Computed values

Crystal & Symmetry & Method & Remark & Result \\
\hline
ZrCuAu & I4mm & r2SCAN & the magnetic order is undecided & total magnetic moment 0.4 μB per formula unit \\
Co2 Mn3 Ni7 & P2/m & AM05 & another spin order may be lower & magnetic moment 13.55 μB/formula unit \\
Bi4 Li1 Pt2 & R-3m & r2SCAN+D4 & - & total magnetic moment per formula unit 0.00 μB \\
B2 Ru2 Si1 & Cmmm & r2SCAN & - & net magnetic moment 0.00 μB per formula unit \\